Simulation summary

With DFT (r2SCAN), we obtain for TbOs2SiC in Cmcm a volume of the conventional unit cell (20 atoms) of 303.6 Å³.
Calculations on In3PSb2 in P3m1 with rev-vdW-DF2 yield a unit cell volume (Z = 1) of 194.4 Å³ and a volume per atom of 32.39 Å³.
Calculations on BaO in P-43m with DFT (r2SCAN) yield a unit-cell volume (Z = 4) of 239.2 Å³.
With SevenNet-0 (machine-learned potential), we obtain for In6BiNi2Pd in Pm a cell volume V (10 atoms) of 221.2 Å³.
With DFT (r2SCAN), we obtain for Hf6CoN4 in Cmcm a unit cell volume of 587.0 Å³ and a number of formula units Z of 4.
With rev-vdW-DF2, we obtain for rhombohedral WS2 a unit cell volume (hexagonal axes, Z = 3) of 162.5 Å³ and a volume per atom of 18.06 Å³.
With DFT (r2SCAN), we obtain for CuPtRhTi in P-1 a unit cell volume (4 atoms) of 55.19 Å³.
With DFT (PBE), we obtain for GeSc2S4 in I-4m2 a conventional cell volume (14 atoms) of 291.6 Å³.
With PBE+U, we obtain for MnCa4O6 in R-3c a unit cell volume (hexagonal axes) of 832.9 Å³, a number of formula units Z of 6 and a volume per atom of 12.62 Å³.
Calculations on TlRe3Se4Cl2 in P-1 with r2SCAN+rVV10 yield a unit-cell volume (20 atoms) of 472.0 Å³.
With DFT (LDA), we obtain for theta-Al2O3 a volume of the unit cell (20 atoms) of 185.3 Å³.
Calculations on TaHfS2Se2 in P-3m1 with DFT (LDA) yield a unit cell volume of 122.5 Å³ and a number of atoms in the cell of 6.